Computed values

Within r2SCAN+rVV10, CaHfSb (space group P4/nmm) is found to have a ΔEf of -0.80 eV/atom. ZnIn2SnP4 (space group I-42m) was studied in r2SCAN+rVV10, where its ΔEf equals -0.30 eV/atom.